First-principles data

Compound	Symmetry	Theory	Result
Sc5Ti3N8	R-3m	DFT-r2SCAN	volume of the unit cell (hexagonal axes, Z = 3) 505.9 Å³
ZnHg3S4	Amm2, orthorhombic	PET-MAD-S 1.6 (machine-learned potential)	volume of the unit cell 389.4 Å³; number of formula units Z 2
cubic antiperovskite SnBa3O	-	DFT (LDA)	volume of the unit cell (Z = 1) 153.3 Å³
Pd2SbTe3	P-3m1, trigonal	DFT-HSE06	volume of the unit cell (12 atoms) 289.8 Å³; volume per atom 24.15 Å³